Calculated properties

formula, space group, method, bandgap pressure coefficient αP [meV/GPa], computed band gap volume deformation potential [eV], K [GPa]
cubic magnesium zinc selenide MgZn7Se8, F-43m, DFT-r2SCAN, 66.7, -4.19, 62.9